DFT results

compound  space group  method  result
La3YGa4O12  R3c  r2SCAN meta-GGA  magnetic moment 0.00 μB/formula unit
KAcMo2O8  I-4  r2SCAN meta-GGA  M_tot 0.00 μB per formula unit
Ba3Bi2Te2S4  R-3m  r2SCAN+rVV10  total magnetic moment 0.00 μB/formula unit
SrZn2Ga2  I4/mmm  r2SCAN meta-GGA  magnetic moment 0.00 μB/formula unit
LiBS2 (lithium metathioborate)  Pna21  r2SCAN meta-GGA  total magnetic moment 0.00 μB/formula unit
Lu4AgHg3  I4/mmm  r2SCAN+rVV10  total magnetic moment per formula unit 0.00 μB
Tl11CuPa4F32  Pm  PBE0  magnetic moment 0.00 μB/formula unit
YRh2B2  I4/mmm  r2SCAN meta-GGA  net magnetic moment 0.00 μB/formula unit